DFT (r2SCAN) gives Ag2Au3 (I4/mmm) an unscreened Drude plasma frequency ħω_p of 8.49 eV, an unscreened plasma energy (minimum over polarisation directions) of 7.51 eV, a Q_LSP (−ε′/ε″) at 633 nm of 7.0, an αs (opaque sample) of 17 %, a visible light transmittance of a 10 nm film of 65 % and a spectral extent of optical hyperbolicity of 0.00 eV.
DFT (r2SCAN) predicts that ZnAuSrBa (F-43m) has an unscreened Drude plasma frequency ħω_p of 4.61 eV, a lowest plasmon excitation energy of 3.05 eV, a transparency bandwidth above the plasmon resonance of 0.00 eV, a Q_LSP (−ε′/ε″) at 633 nm of 0.61, an αs (opaque sample) of 37 % and a visible light transmittance of a 10 nm film of 49 %.
DFT (r2SCAN) predicts that Al6PdRhSr2 (R-3m) has an unscreened Drude plasma frequency ħω_p of 2.61 eV, an unscreened plasma energy (minimum over polarisation directions) of 2.56 eV, a lowest plasmon excitation energy of 12.93 eV, an αs (opaque sample) of 45 %, a visible light transmittance of a 10 nm film of 23 % and a spectral extent of optical hyperbolicity of 0.00 eV.
DFT (r2SCAN) predicts that ZrAl3-type TlPd3 (I4/mmm) has an unscreened Drude plasma frequency ħω_p of 2.65 eV, an unscreened plasma energy (minimum over polarisation directions) of 2.57 eV, a Q_LSP (−ε′/ε″) at 633 nm of 0.56, an αs (opaque sample) of 34 %, a visible light transmittance of a 10 nm film of 24 % and a spectral extent of optical hyperbolicity of 0.00 eV.
DFT (r2SCAN) predicts that Sn2HfMg (R-3m) has an unscreened Drude plasma frequency ħω_p of 5.90 eV, an unscreened plasma energy (minimum over polarisation directions) of 2.46 eV, a lowest plasmon excitation energy of 14.70 eV, an αs (opaque sample) of 38 %, a visible light transmittance of a 10 nm film of 12 % and a spectral extent of optical hyperbolicity of 0.46 eV.
DFT (r2SCAN) predicts that IrZrB4 (Pbam) has an unscreened Drude plasma frequency ħω_p of 3.24 eV, an unscreened plasma energy (minimum over polarisation directions) of 3.10 eV, a lowest plasmon excitation energy of 22.35 eV, an αs (opaque sample) of 44 %, a visible light transmittance of a 10 nm film of 28 % and a spectral extent of optical hyperbolicity of 0.00 eV.
DFT (r2SCAN) gives Sc6Ni5Al (Cmmm) an unscreened Drude plasma frequency ħω_p of 4.69 eV, an unscreened plasma energy (minimum over polarisation directions) of 4.38 eV, a lowest plasmon excitation energy of 13.85 eV, an αs (opaque sample) of 43 %, a visible light transmittance of a 10 nm film of 41 % and a spectral extent of optical hyperbolicity of 0.00 eV.
DFT (r2SCAN) gives AlZn3Hf2 (Fmmm) an unscreened Drude plasma frequency ħω_p of 3.83 eV, an unscreened plasma energy (minimum over polarisation directions) of 3.51 eV, a lowest plasmon excitation energy of 15.86 eV, an αs (opaque sample) of 48 %, a visible light transmittance of a 10 nm film of 30 % and a spectral extent of optical hyperbolicity of 0.00 eV.
DFT (r2SCAN) predicts that SnRu4Hf3 (Pmmm) has an unscreened Drude plasma frequency ħω_p of 1.59 eV, an unscreened plasma energy (minimum over polarisation directions) of 1.27 eV, a lowest plasmon excitation energy of 16.27 eV, an αs (opaque sample) of 49 %, a visible light transmittance of a 10 nm film of 22 % and a spectral extent of optical hyperbolicity of 0.00 eV.
DFT (r2SCAN) predicts that Ga2CrNb6 (P-62m) has an unscreened Drude plasma frequency ħω_p of 3.54 eV, an unscreened plasma energy (minimum over polarisation directions) of 2.37 eV, a lowest plasmon excitation energy of 19.92 eV, an αs (opaque sample) of 39 %, a visible light transmittance of a 10 nm film of 19 % and a spectral extent of optical hyperbolicity of 0.00 eV.
DFT (r2SCAN) predicts that PtLaGe2 (Cmcm) has an unscreened Drude plasma frequency ħω_p of 4.39 eV, an unscreened plasma energy (minimum over polarisation directions) of 2.99 eV, a lowest plasmon excitation energy of 13.32 eV, an αs (opaque sample) of 45 %, a visible light transmittance of a 10 nm film of 29 % and a spectral extent of optical hyperbolicity of 0.00 eV.
DFT (r2SCAN) predicts that AlMnV6 (Pm-3) has an unscreened Drude plasma frequency ħω_p of 2.40 eV, a lowest plasmon excitation energy of 20.06 eV, a Q_LSP (−ε′/ε″) at 633 nm of 0.31, an αs (opaque sample) of 34 %, a visible light transmittance of a 10 nm film of 17 % and an average interband ε₂ between 800 and 2500 nm of 72.
DFT (r2SCAN) gives Zr4AsN2S (P-6m2) an unscreened Drude plasma frequency ħω_p of 4.30 eV, an unscreened plasma energy (minimum over polarisation directions) of 3.25 eV, a lowest plasmon excitation energy of 20.21 eV, a Q_LSP (−ε′/ε″) at 633 nm of 0.13, an αs (opaque sample) of 43 % and a visible light transmittance of a 10 nm film of 26 %.
DFT (r2SCAN) gives WPaK2O6 (Fm-3m) an unscreened Drude plasma frequency ħω_p of 1.84 eV, a lowest plasmon excitation energy of 0.85 eV, a transparency bandwidth above the plasmon resonance of 0.26 eV, an αs (opaque sample) of 81 %, a visible light transmittance of a 10 nm film of 91 % and an average interband ε₂ between 800 and 2500 nm of 2.4.
DFT (r2SCAN) gives Pd2CaP (Pnma) an unscreened Drude plasma frequency ħω_p of 2.47 eV, an unscreened plasma energy (minimum over polarisation directions) of 1.74 eV, a lowest plasmon excitation energy of 13.57 eV, an αs (opaque sample) of 55 %, a visible light transmittance of a 10 nm film of 34 % and a spectral extent of optical hyperbolicity of 0.00 eV.
DFT (r2SCAN) predicts that Mo5WV6 (Immm) has an unscreened Drude plasma frequency ħω_p of 7.46 eV, an unscreened plasma energy (minimum over polarisation directions) of 7.18 eV, a lowest plasmon excitation energy of 11.29 eV, a Q_LSP (−ε′/ε″) at 633 nm of 0.02, an αs (opaque sample) of 33 % and a visible light transmittance of a 10 nm film of 15 %.
DFT (r2SCAN) gives AgRu2MgY4 (R-3m) an unscreened Drude plasma frequency ħω_p of 4.21 eV, an unscreened plasma energy (minimum over polarisation directions) of 4.08 eV, a lowest plasmon excitation energy of 10.06 eV, an αs (opaque sample) of 45 %, a visible light transmittance of a 10 nm film of 28 % and a spectral extent of optical hyperbolicity of 0.00 eV.
DFT (r2SCAN) gives PtZrSi3 (P2/m) an unscreened Drude plasma frequency ħω_p of 3.23 eV, an unscreened plasma energy (minimum over polarisation directions) of 2.31 eV, a lowest plasmon excitation energy of 19.39 eV, an αs (opaque sample) of 44 %, a visible light transmittance of a 10 nm film of 21 % and a spectral extent of optical hyperbolicity of 0.00 eV.
DFT (r2SCAN) gives Sn2PdCa8 (C2/m) an unscreened Drude plasma frequency ħω_p of 1.89 eV, an unscreened plasma energy (minimum over polarisation directions) of 1.41 eV, a lowest plasmon excitation energy of 10.67 eV, a Q_LSP (−ε′/ε″) at 633 nm of 0.06, an αs (opaque sample) of 49 % and a visible light transmittance of a 10 nm film of 34 %.
DFT (r2SCAN) gives Pt4Ba2Sb3As (P-4m2) an unscreened Drude plasma frequency ħω_p of 4.06 eV, an unscreened plasma energy (minimum over polarisation directions) of 1.99 eV, a lowest plasmon excitation energy of 12.49 eV, a Q_LSP (−ε′/ε″) at 633 nm of 0.29, an αs (opaque sample) of 44 % and a visible light transmittance of a 10 nm film of 40 %.
DFT (r2SCAN) predicts that AlGa3Pt4Y2 (P-4m2) has an unscreened Drude plasma frequency ħω_p of 4.31 eV, an unscreened plasma energy (minimum over polarisation directions) of 2.83 eV, a lowest plasmon excitation energy of 14.91 eV, a Q_LSP (−ε′/ε″) at 633 nm of 0.49, an αs (opaque sample) of 37 % and a visible light transmittance of a 10 nm film of 38 %.
DFT (r2SCAN) predicts that La2Pt2Zn3 (C2/m) has an unscreened Drude plasma frequency ħω_p of 3.82 eV, an unscreened plasma energy (minimum over polarisation directions) of 2.74 eV, a lowest plasmon excitation energy of 12.50 eV, a Q_LSP (−ε′/ε″) at 633 nm of 0.14, an αs (opaque sample) of 42 % and a visible light transmittance of a 10 nm film of 25 %.
DFT (r2SCAN) predicts that Zn6Au2Cu3 (Imm2) has an unscreened Drude plasma frequency ħω_p of 6.58 eV, an unscreened plasma energy (minimum over polarisation directions) of 6.18 eV, a lowest plasmon excitation energy of 12.00 eV, a Q_LSP (−ε′/ε″) at 633 nm of 0.88, an αs (opaque sample) of 26 % and a visible light transmittance of a 10 nm film of 28 %.
r²SCAN+rVV10 gives EuMn2O8 (P-3m1) an unscreened Drude plasma frequency ħω_p of 0.85 eV, a lowest plasmon excitation energy of 7.70 eV, an αs (opaque sample) of 78 %, a visible light transmittance of a 10 nm film of 64 %, a spectral extent of optical hyperbolicity of 0.00 eV and an average interband ε₂ between 800 and 2500 nm of 3.1.
DFT (r2SCAN) gives Ga5PtHf (P4/mmm) an unscreened Drude plasma frequency ħω_p of 5.76 eV, an unscreened plasma energy (minimum over polarisation directions) of 4.30 eV, a lowest plasmon excitation energy of 14.58 eV, a Q_LSP (−ε′/ε″) at 633 nm of 0.20, an αs (opaque sample) of 34 % and a visible light transmittance of a 10 nm film of 21 %.
DFT (r2SCAN) gives PdNbP (Pnma) an unscreened Drude plasma frequency ħω_p of 2.66 eV, an unscreened plasma energy (minimum over polarisation directions) of 2.48 eV, a lowest plasmon excitation energy of 21.28 eV, an αs (opaque sample) of 46 %, a visible light transmittance of a 10 nm film of 25 % and a spectral extent of optical hyperbolicity of 0.00 eV.
DFT (r2SCAN) predicts that GaRh4Ti5 (P4/mmm) has an unscreened Drude plasma frequency ħω_p of 4.52 eV, an unscreened plasma energy (minimum over polarisation directions) of 2.94 eV, a lowest plasmon excitation energy of 12.37 eV, an αs (opaque sample) of 42 %, a visible light transmittance of a 10 nm film of 28 % and a spectral extent of optical hyperbolicity of 0.00 eV.
DFT (r2SCAN) gives IrAgGa4 (Cmmm) an unscreened Drude plasma frequency ħω_p of 5.27 eV, an unscreened plasma energy (minimum over polarisation directions) of 4.90 eV, a lowest plasmon excitation energy of 15.22 eV, a Q_LSP (−ε′/ε″) at 633 nm of 0.17, an αs (opaque sample) of 43 % and a visible light transmittance of a 10 nm film of 27 %.
DFT (r2SCAN) predicts that Al3Cu2PdY3 (P-62m) has an unscreened Drude plasma frequency ħω_p of 4.02 eV, an unscreened plasma energy (minimum over polarisation directions) of 3.69 eV, a lowest plasmon excitation energy of 14.02 eV, a Q_LSP (−ε′/ε″) at 633 nm of 0.05, an αs (opaque sample) of 44 % and a visible light transmittance of a 10 nm film of 30 %.
r²SCAN+U predicts that 4H hexagonal perovskite CrBaO3 has an unscreened Drude plasma frequency ħω_p of 1.41 eV, an unscreened plasma energy (minimum over polarisation directions) of 1.25 eV, an αs (opaque sample) of 82 %, a visible light transmittance of a 10 nm film of 86 %, a spectral extent of optical hyperbolicity of 0.00 eV and an average interband ε₂ between 800 and 2500 nm of 4.1.
DFT (r2SCAN) predicts that Mg3Y3N (Fd-3m) has an unscreened Drude plasma frequency ħω_p of 1.68 eV, a lowest plasmon excitation energy of 11.63 eV, a Q_LSP (−ε′/ε″) at 633 nm of 0.44, an αs (opaque sample) of 44 %, a visible light transmittance of a 10 nm film of 39 % and an average interband ε₂ between 800 and 2500 nm of 39.
DFT (r2SCAN) gives Hf2FeRh (Fm-3m) an unscreened Drude plasma frequency ħω_p of 4.36 eV, a lowest plasmon excitation energy of 13.20 eV, an αs (opaque sample) of 44 %, a visible light transmittance of a 10 nm film of 22 % and an average interband ε₂ between 800 and 2500 nm of 28.